{"formula": "Pb4MgTe4Se", "sg": "C2/m", "xc": "LC-ωPBE+SOC", "unit cell volume (Z = 2) [Å³]": 618.7, "volume per atom [Å³]": 30.93}
{"formula": "Sn8RhRu3", "sg": "P422", "xc": "DFT-HSE06", "unit cell volume (Z = 1) [Å³]": 231.6}
{"formula": "Ta3Au2", "sg": "I4/mmm", "xc": "SOGGA", "cell volume V [Å³]": 170.8, "number of formula units Z": 2}
{"formula": "Cs2As3", "sg": "Fmmm", "xc": "SCAN", "cell volume (40 atoms) [Å³]": 1608}
{"formula": "rock-salt NbC", "sg": "Fm-3m", "xc": "DFT-PBEsol", "unit cell volume [Å³]": 88.11, "number of formula units Z": 4}
{"formula": "CaSrGe", "sg": "Pnma", "xc": "HSEsol", "volume of the conventional unit cell (Z = 4) [Å³]": 358.9, "volume per atom [Å³]": 29.91}
{"formula": "AgNi4Y2Ge3", "sg": "P-4m2", "xc": "DFT-r2SCAN", "unit cell volume (10 atoms) [Å³]": 162.0}
{"formula": "NaRbO", "sg": "P4/nmm", "xc": "MACE-MPA-0 (machine-learned potential)", "conventional cell volume [Å³]": 138.0, "number of formula units Z": 2}
{"formula": "GeZrO3", "sg": "Amm2", "xc": "DFT-PBE", "cell volume V [Å³]": 145.5, "number of atoms in the cell": 10, "volume per atom [Å³]": 14.55}
{"formula": "KUSbO6", "sg": "Ima2", "xc": "DFT-r2SCAN", "cell volume V (Z = 4) [Å³]": 627.5}
{"formula": "GaPO4", "sg": "C2221", "xc": "PET-OMAD-S (machine-learned potential)", "unit-cell volume [Å³]": 341.8, "number of atoms in the cell": 24}
{"formula": "NiAs-type PtSb", "sg": "P63/mmc", "xc": "PBEsol+SOC", "volume of the conventional unit cell [Å³]": 82.22, "number of formula units Z": 2}
{"formula": "BaThO3", "sg": "Pnma", "xc": "DFT-HSE06", "unit cell volume (20 atoms) [Å³]": 362.8}
{"formula": "HfInAuO5", "sg": "P21", "xc": "r2SCAN+rVV10", "unit-cell volume (Z = 4) [Å³]": 398.1}
{"formula": "Mn4Co4Rh4SnSb3", "sg": "P4mm", "xc": "DFT-r2SCAN", "unit cell volume (16 atoms) [Å³]": 231.0, "volume per atom [Å³]": 14.44}
{"formula": "Pb2Ir3Sc2", "sg": "R3m", "xc": "DFT-r2SCAN", "unit cell volume (hexagonal axes) [Å³]": 403.0, "number of atoms in the cell": 21, "volume per atom [Å³]": 19.19}